DFT results

- Si$_{2}$CGe (space group Cm, no. 8): DFT-PBE cell volume V (Z = 4) 244.3 Å³, volume per atom 15.27 Å³
- Mg$_{6}$Si$_{2}$SO (space group C2/m, no. 12): DFT-PBEsol cell volume V 354.3 Å³, number of formula units Z 2, volume per atom 17.71 Å³
- PbTiO$_{2}$Se (space group P4mm, no. 99): DFT-PBEsol cell volume V (Z = 1) 87.09 Å³
- TiCl$_{2}$ (space group C2/m, no. 12): HSE06+D3 cell volume V 238.6 Å³, number of atoms in the cell 12
- Pt$_{2}$NiSn (space group P4/mmm, no. 123): DFT-PBEsol cell volume V (Z = 1) 59.81 Å³
- Ba$_{4}$MnNi$_{3}$As$_{4}$N$_{2}$ (space group P1, no. 1): MACE-MPA-0 (machine-learned potential) cell volume V (14 atoms) 301.1 Å³
- LiTaPtZn (space group F-43m, no. 216): HSE12s cell volume V 229.2 Å³, number of atoms in the cell 16
- Ruddlesden-Popper Ba2ZrO4 (space group I4/mmm): vdW-DF cell volume V 250.3 Å³, number of formula units Z 2
- t-LaNbO$_{4}$: MACE-MPA-0 (machine-learned potential) cell volume V 348.6 Å³, number of atoms in the cell 24
- NaLaSn$_{2}$O$_{6}$ (space group Amm2, no. 38): DFT-PBEsol cell volume V (20 atoms) 264.4 Å³, volume per atom 13.22 Å³
- B2 NiAl (space group Pm-3m): DFT (r2SCAN) cell volume V 23.46 Å³, number of atoms in the cell 2
- Li$_{5}$Zr$_{2}$ (space group R-3m, no. 166): DFT (LDA) cell volume V (hexagonal axes, Z = 3) 385.2 Å³